DFT results

Within HSE06, rocksalt rubidium hydride is found to have a cell volume (Z = 4) of 218.4 Å³ and a volume per atom of 27.30 Å³.
BiISr$_2$ (R-3m) was studied in GGA-PBEsol, where its volume of the unit cell (hexagonal axes) equals 472.5 Å³ and its number of atoms in the cell equals 12.
Within PET-MAD-S 1.6 (machine-learned potential), InTi$_5$ (P4/mmm) is found to have a unit cell volume (Z = 1) of 107.2 Å³ and a volume per atom of 17.86 Å³.
Within PET-OMAD-S (machine-learned potential), WC-type niobium(III) nitride is found to have a unit-cell volume of 21.34 Å³ and a number of formula units Z of 1.
TeP2O6ClF (P3) was studied in r2SCAN+rVV10, where its cell volume V (11 atoms) equals 173.5 Å³.
Within r²SCAN, KMgSn (P4/nmm) is found to have a cell volume of 200.0 Å³ and a number of formula units Z of 2.
Within r²SCAN, ThHfN2 (R-3m) is found to have a unit cell volume (hexagonal axes, 12 atoms) of 168.7 Å³.
Within r²SCAN, Au$_3$Mn (I4/mmm) is found to have a cell volume V (Z = 2) of 136.0 Å³.
La4O4Se3 (Amm2) was studied in r²SCAN, where its cell volume equals 466.0 Å³ and its number of formula units Z equals 2.
BiCu$_3$Se$_4$ (C2/m) was studied in PET-OMAD-S (machine-learned potential), where its unit cell volume (Z = 2) equals 315.1 Å³.
SbNO (Cc) was studied in vdW-DF2, where its unit cell volume equals 257.7 Å³ and its number of atoms in the cell equals 12.
Within BLYP+SOC, Br$_3$Cs$_2$CuFr$_2$ (Cmmm) is found to have a unit cell volume (Z = 2) of 902.7 Å³.